Q: What does r²SCAN+rVV10 give for CaLaCr2O6 (calcium lanthanum chromium oxide) in Pmn2_1?
A: The magnetic moment is 0.00 μB per formula unit.

Task: estimate the PBE+D3(BJ) result for VSnSe4 (vanadium tin selenide) in C2/m (remark: other calculations of this phase find no net moment).
Answer: total spin moment 0.80 μB per formula unit

Q: What does DFT-PBEsol give for MgAl in P4/nmm?
A: The magnetic moment is 0.00 μB per formula unit.

Task: estimate the DFT-HSE06 result for HfTaTi2O8 in C2/m (remark: another spin order may be lower).
Answer: magnetic moment per formula unit 1.00 μB